Calculated properties

Formula; Symmetry; Method; Result
La6SbAs2P3; No. 12; r2SCAN+rVV10; "electrons per atom (filled shells, La 5d) 1.9; electrons per atom (filled shells, La 4f) 0.2; band centre from the Fermi level (filled shells, La 4f) -1.20 eV; electrons per atom (filled shells, Sb 5s) 1.5; band centre from the Fermi level (filled shells, Sb 5s) -8.20 eV; electrons per atom (filled shells, Sb 5p) 3.8"
C10H16N2O9S3; P-1; r2SCAN+rVV10; "electrons per atom (filled shells, N 2p) 3.4; band centre from the valence band top (filled shells, N 2p) -5.29 eV; electrons per atom (filled shells, S 3p) 1.6; band centre from the valence band top (filled shells, S 3p) -6.22 eV"